Task: estimate the PBEsol result for Sr2AuP (R-3m, no. 166).
Answer: elastic stiffness coefficient c13 28.19 GPa, elastic stiffness coefficient c33 35.54 GPa, elastic stiffness coefficient c44 27.28 GPa, isotropic Poisson ratio (VRH) 0.272, polycrystalline P-wave velocity 3.286 km/s and transverse sound velocity v_t of the polycrystalline aggregate 1.840 km/s

Task: estimate the PBEsol result for NaYSSe (R3m, no. 160).
Answer: elastic stiffness coefficient c13 23.96 GPa, elastic stiffness coefficient c33 63.18 GPa, elastic stiffness coefficient c44 24.86 GPa, isotropic Poisson ratio (VRH) 0.234, polycrystalline P-wave velocity 4.603 km/s and transverse sound velocity v_t of the polycrystalline aggregate 2.711 km/s

Q: What does PBEsol give for ordered Na0.5Li0.5GaS2 (I-4, no. 82)?
A: The elastic stiffness coefficient c13 is 36.87 GPa, the elastic stiffness coefficient c33 is 39.79 GPa, the elastic stiffness coefficient c44 is 25.80 GPa, the isotropic Poisson ratio (VRH) is 0.337, the polycrystalline P-wave velocity is 4.604 km/s and the transverse sound velocity v_t of the polycrystalline aggregate is 2.281 km/s.

Task: estimate the PBEsol result for PtCoGe (P3m1, no. 156).
Answer: elastic stiffness coefficient c13 151.6 GPa, elastic stiffness coefficient c33 135.8 GPa, elastic stiffness coefficient c44 49.50 GPa, highest spin magnetic moment among all atomic sites 0.185 Bohr magnetons, isotropic Poisson ratio (VRH) 0.387 and polycrystalline P-wave velocity 4.033 km/s

Task: estimate the PBEsol result for HfZn2Sb (I-4m2, no. 119).
Answer: elastic stiffness coefficient c13 61.81 GPa, elastic stiffness coefficient c33 199.9 GPa, elastic stiffness coefficient c44 70.57 GPa, orientationally averaged unscreened plasma frequency 4.508 eV, ħω_p,ab 4.864 eV and unscreened plasma frequency along c 3.697 eV

Task: estimate the PBEsol result for dizirconium carbide (P-3m1, no. 164).
Answer: elastic stiffness coefficient c13 49.00 GPa, elastic stiffness coefficient c33 212.9 GPa, elastic stiffness coefficient c44 20.11 GPa and isotropic Poisson ratio (VRH) 0.305

Task: estimate the PBEsol result for Y2Co2Te (P-6m2, no. 187).
Answer: elastic stiffness coefficient c13 66.27 GPa, elastic stiffness coefficient c33 139.5 GPa, elastic stiffness coefficient c44 48.41 GPa, highest spin magnetic moment among all atomic sites 0.408 Bohr magnetons, isotropic Poisson ratio (VRH) 0.300 and polycrystalline P-wave velocity 4.789 km/s

Task: estimate the r2SCAN result for InHF2 (P63/mmc).
Answer: elastic stiffness coefficient c13 21.10 GPa, elastic stiffness coefficient c33 21.75 GPa, elastic stiffness coefficient c44 0.67 GPa and polycrystalline P-wave velocity 2.690 km/s

Q: What does r²SCAN+D3(BJ) give for In2S2Se (R-3m, no. 166)?
A: The elastic stiffness coefficient c13 is 16.52 GPa, the elastic stiffness coefficient c33 is 37.83 GPa, the elastic stiffness coefficient c44 is 13.68 GPa and the isotropic Poisson ratio (VRH) is 0.257.

Q: What does PBEsol give for ScRuPtSn (I-4m2, no. 119)?
A: The elastic stiffness coefficient c13 is 138.5 GPa, the elastic stiffness coefficient c33 is 268.8 GPa, the elastic stiffness coefficient c44 is 89.24 GPa, the orientationally averaged unscreened plasma frequency is 4.885 eV, the ħω_p,ab is 2.312 eV and the unscreened plasma frequency along c is 7.803 eV.

Q: What does PBEsol give for UZnGa (P63/mmc)?
A: The elastic stiffness coefficient c13 is 66.70 GPa, the elastic stiffness coefficient c33 is 166.0 GPa, the elastic stiffness coefficient c44 is 96.80 GPa, the highest spin magnetic moment among all atomic sites is 1.879 Bohr magnetons, the isotropic Poisson ratio (VRH) is 0.238 and the polycrystalline P-wave velocity is 4.084 km/s.

Task: estimate the PBEsol result for Ba2BiI (R-3m, no. 166).
Answer: elastic stiffness coefficient c13 15.66 GPa, elastic stiffness coefficient c33 25.34 GPa, elastic stiffness coefficient c44 15.97 GPa, isotropic Poisson ratio (VRH) 0.263, polycrystalline P-wave velocity 2.575 km/s and transverse sound velocity v_t of the polycrystalline aggregate 1.461 km/s

Task: estimate the PBEsol result for MnAuZn6 (P4/mmm, no. 123).
Answer: elastic stiffness coefficient c13 105.9 GPa, elastic stiffness coefficient c33 138.9 GPa, elastic stiffness coefficient c44 63.78 GPa, highest spin magnetic moment among all atomic sites 3.021 Bohr magnetons and isotropic Poisson ratio (VRH) 0.342

Q: What does PBEsol give for Li4CaSb2 (R-3m, no. 166)?
A: The elastic stiffness coefficient c13 is 11.49 GPa, the elastic stiffness coefficient c33 is 65.09 GPa, the elastic stiffness coefficient c44 is 21.61 GPa, the isotropic Poisson ratio (VRH) is 0.175, the polycrystalline P-wave velocity is 4.514 km/s and the transverse sound velocity v_t of the polycrystalline aggregate is 2.833 km/s.

Q: What does optB88-vdW give for RbIrS2 (R-3m, no. 166)?
A: The elastic stiffness coefficient c13 is 44.14 GPa, the elastic stiffness coefficient c33 is 95.46 GPa, the elastic stiffness coefficient c44 is 40.15 GPa, the isotropic Poisson ratio (VRH) is 0.260, the polycrystalline P-wave velocity is 4.470 km/s and the transverse sound velocity v_t of the polycrystalline aggregate is 2.545 km/s.

Task: estimate the PBEsol result for Pt4CoAl5 (P4/mmm, no. 123).
Answer: elastic stiffness coefficient c13 193.6 GPa, elastic stiffness coefficient c33 218.4 GPa, elastic stiffness coefficient c44 93.52 GPa, highest spin magnetic moment among all atomic sites 0.688 Bohr magnetons and isotropic Poisson ratio (VRH) 0.401

Task: estimate the vdW-DF result for TaCu (P-6m2).
Answer: elastic stiffness coefficient c13 71.32 GPa, elastic stiffness coefficient c33 263.2 GPa, elastic stiffness coefficient c44 40.54 GPa, isotropic Poisson ratio (VRH) 0.364, polycrystalline P-wave velocity 4.065 km/s and transverse sound velocity v_t of the polycrystalline aggregate 1.881 km/s

Q: What does N12 give for Ca3Se2Te (P-3m1)?
A: The elastic stiffness coefficient c13 is 29.38 GPa, the elastic stiffness coefficient c33 is 77.97 GPa, the elastic stiffness coefficient c44 is 35.72 GPa, the isotropic Poisson ratio (VRH) is 0.229, the polycrystalline P-wave velocity is 4.552 km/s and the transverse sound velocity v_t of the polycrystalline aggregate is 2.699 km/s.

Task: estimate the PBEsol result for NbW3TiC5 (P3m1, no. 156).
Answer: elastic stiffness coefficient c13 158.4 GPa, elastic stiffness coefficient c33 826.6 GPa, elastic stiffness coefficient c44 68.75 GPa, highest spin magnetic moment among all atomic sites 0.165 Bohr magnetons, isotropic Poisson ratio (VRH) 0.319 and polycrystalline P-wave velocity 6.643 km/s

Task: estimate the PBEsol result for NbRuCu (I4mm, no. 107).
Answer: elastic stiffness coefficient c13 158.6 GPa, elastic stiffness coefficient c33 364.0 GPa, elastic stiffness coefficient c44 79.43 GPa, orientationally averaged unscreened plasma frequency 3.114 eV, ħω_p,ab 2.998 eV and unscreened plasma frequency along c 3.332 eV

Q: What does r2SCAN give for CdSiCl6 (R-3, no. 148)?
A: The elastic stiffness coefficient c13 is 24.60 GPa, the elastic stiffness coefficient c33 is 77.25 GPa, the elastic stiffness coefficient c44 is 20.70 GPa, the isotropic Poisson ratio (VRH) is 0.269, the polycrystalline P-wave velocity is 4.242 km/s and the transverse sound velocity v_t of the polycrystalline aggregate is 2.386 km/s.

Task: estimate the HSE06 result for CdAt2 (I-42d, no. 122).
Answer: elastic stiffness coefficient c13 5.05 GPa, elastic stiffness coefficient c33 10.11 GPa, elastic stiffness coefficient c44 5.59 GPa, isotropic Poisson ratio (VRH) 0.229, polycrystalline P-wave velocity 1.220 km/s and transverse sound velocity v_t of the polycrystalline aggregate 0.723 km/s

Q: What does HSE06 give for Ca3PIBr2 (P4/mmm, no. 123)?
A: The elastic stiffness coefficient c13 is 13.71 GPa, the elastic stiffness coefficient c33 is 90.17 GPa, the elastic stiffness coefficient c44 is 19.13 GPa, the isotropic Poisson ratio (VRH) is 0.231, the polycrystalline P-wave velocity is 4.479 km/s and the transverse sound velocity v_t of the polycrystalline aggregate is 2.649 km/s.

Task: estimate the rVV10 result for Ag2Bi2O2SSe (P4mm, no. 99).
Answer: elastic stiffness coefficient c13 52.07 GPa, elastic stiffness coefficient c33 94.28 GPa, elastic stiffness coefficient c44 16.05 GPa, isotropic Poisson ratio (VRH) 0.348, polycrystalline P-wave velocity 3.639 km/s and transverse sound velocity v_t of the polycrystalline aggregate 1.755 km/s